Within SevenNet-l3i5+D3(BJ) (machine-learned potential), tetragonal potassium oxopentachloromolybdate(V) in I4mm, no. 107 (uniaxially strained by -1% along [100]) is found to have an energy relative to the unstrained cell of 0.173 meV/atom and a uniaxial stress, positive in tension of -0.219 GPa.
rhombohedral AgLuSSe in R-3m, no. 166 (biaxially strained by -1.5% in the (11-20) plane) was studied in r²SCAN+D3(BJ), where its energy relative to the unstrained cell equals 2.050 meV/atom and its mean in-plane stress, positive in tension equals -0.998 GPa.
orthorhombic NbRbSe3 in Cmc2_1, no. 36 (biaxially strained by +2% in the (001) plane) was studied in SevenNet-l3i5 (machine-learned potential), where its energy relative to the unstrained cell equals 1.655 meV/atom and its mean in-plane stress, positive in tension equals 0.424 GPa.
Within PET-OMAD-S (machine-learned potential), rhombohedral Hf2PtV3 in R-3m, no. 166 (+1.5% axial strain along [0001] at fixed cross-section) is found to have an energy relative to the unstrained cell of 3.066 meV/atom and a uniaxial stress, positive in tension of 4.129 GPa.
tetragonal AlN2Sc in I4_1/amd, no. 141 (biaxially strained by -0.75% in the (001) plane) was studied in PET-OMAD-S (machine-learned potential), where its energy relative to the unstrained cell equals 1.412 meV/atom and its mean in-plane stress, positive in tension equals -3.096 GPa.
Within GFN1-xTB (tight binding), tetragonal Al5As4Sb in I-4m2, no. 119 (uniaxially strained by +1% along [001]) is found to have an energy relative to the unstrained cell of 0.316 meV/atom and a uniaxial stress, positive in tension of 0.464 GPa.
Within DFT-LDA, 4H-silver in P6_3/mmc, no. 194 (+2% biaxial strain parallel to (0001), zero out-of-plane strain) (remark: doubtful) is found to have an energy relative to the unstrained cell of 11.31 meV/atom.
InGaPSb in Pmm2 (+3% uniaxial strain along [100], other dimensions held) was studied in CHGNet 0.3.0 (machine-learned potential) (remark: doubtful: it relaxed to a cell whose proportions differ from the given one's by over 8%), where its energy relative to the unstrained cell equals 3.603 meV/atom and its uniaxial stress, positive in tension equals 1.328 GPa.
Within GFN1-xTB (tight binding), rhombohedral Ge7Si3 in R3m, no. 160 (biaxially strained by +0.8% in the (11-20) plane) is found to have an energy relative to the unstrained cell of 1.315 meV/atom and a mean in-plane stress, positive in tension of 1.098 GPa.
LN-type zinc metatitanate (+2.25% shear, axes [0001] and [1-100]) was studied in DFT (PBEsol), where its energy relative to the unstrained cell equals 1.073 meV/atom and its shear stress equals 1.496 GPa.
tetragonal Al5CuRh4 in P4/mmm, no. 123 (+2.4% biaxial strain parallel to (001), zero out-of-plane strain) was studied in DFT (r2SCAN), where its energy relative to the unstrained cell equals 20.42 meV/atom and its mean in-plane stress, positive in tension equals 9.780 GPa.
orthorhombic silver copper sulfide in Cmcm, no. 63 (-3% biaxial strain parallel to (001), zero out-of-plane strain) was studied in PBEsol+D3 (remark: doubtful: it relaxed to a cell whose proportions differ from the given one's by over 8%), where its energy relative to the unstrained cell equals 24.75 meV/atom and its mean in-plane stress, positive in tension equals -8.727 GPa.
Within DFT (PBEsol), monoclinic silver plumbite in C2/c, no. 15 (biaxially strained by -2.4% in the (010) plane) is found to have an energy relative to the unstrained cell of 5.613 meV/atom and a mean in-plane stress, positive in tension of -2.224 GPa.
Within MS1, MgZnS2 in I-42d (+2% uniaxial strain along [110]) is found to have an energy relative to the unstrained cell of 1.790 meV/atom and a uniaxial stress, positive in tension of 1.467 GPa.
cubic indium nitride (+2.4% axial strain along [111] at fixed cross-section) was studied in MS0, where its energy relative to the unstrained cell equals 5.421 meV/atom and its uniaxial stress, positive in tension equals 5.420 GPa.
diamond (carbon) (+2.4% biaxial strain parallel to (110), zero out-of-plane strain) was studied in AIREBO (force field), where its energy relative to the unstrained cell equals 25.50 meV/atom and its mean in-plane stress, positive in tension equals 28.34 GPa.
Within DFT (PBEsol), monoclinic CaSe2SnSr2Te2 in P2/m, no. 10 (+1.2% shear, axes [001] and [010]) is found to have an energy relative to the unstrained cell of 0.360 meV/atom and a shear stress of 0.309 GPa.
monoclinic Co6NiPt in C2/m, no. 12 (uniaxially strained by +2.4% along [100]) was studied in PET-OMat-S (machine-learned potential), where its energy relative to the unstrained cell equals 3.965 meV/atom and its uniaxial stress, positive in tension equals 4.544 GPa.
Within MACE-MPA-0 (machine-learned potential), tetragonal GaIn4N5 in I4/m, no. 87 (uniaxially strained by +1.6% along [100]) is found to have an energy relative to the unstrained cell of 1.893 meV/atom and a uniaxial stress, positive in tension of 3.000 GPa.
hexagonal WSi2 in P6222 (-1% uniaxial strain along [1-100]) was studied in DFT (PBEsol), where its energy relative to the unstrained cell equals 1.724 meV/atom and its uniaxial stress, positive in tension equals -4.211 GPa.
orthorhombic As6GaIn7P2 in Pmm2, no. 25 (biaxially strained by +1% in the (001) plane) was studied in GAM, where its energy relative to the unstrained cell equals 1.236 meV/atom and its mean in-plane stress, positive in tension equals 0.681 GPa.
Within DFT (r2SCAN), monoclinic AlZn3 in C2/m, no. 12 (biaxially strained by +1% in the (010) plane) (remark: doubtful: the k-mesh, or the interpolation on it, may be too coarse) is found to have an energy relative to the unstrained cell of 1.553 meV/atom and a mean in-plane stress, positive in tension of 1.594 GPa.
Within PET-OMat-S (machine-learned potential), monoclinic NiO6Zn5 in C2/m, no. 12 (+4.5% shear, axes [100] and [010]) is found to have an energy relative to the unstrained cell of 4.265 meV/atom and a shear stress of 3.082 GPa.
Within DFT (r2SCAN), trigonal Ag2Mg2P4Sr3 in P-3m1, no. 164 (biaxially strained by -1% in the (10-10) plane) is found to have an energy relative to the unstrained cell of 1.828 meV/atom and a mean in-plane stress, positive in tension of -1.275 GPa.